DFT results

Crystal; Symmetry; Functional; Result
AgCo2Al3; P4/mmm; GGA-PBEsol; "volume of the unit cell 76.89 Å³; number of atoms in the cell 6; volume per atom 12.81 Å³"
YScB4; P6/mmm; DFT-LDA; "volume of the unit cell 63.29 Å³; number of atoms in the cell 6"
B1 InN; -; HISS; "volume of the unit cell (Z = 4) 97.61 Å³; volume per atom 12.20 Å³"
Ca10Si3O12(SO4)3F2; Pm; r²SCAN; "volume of the unit cell (42 atoms) 531.3 Å³; volume per atom 12.65 Å³"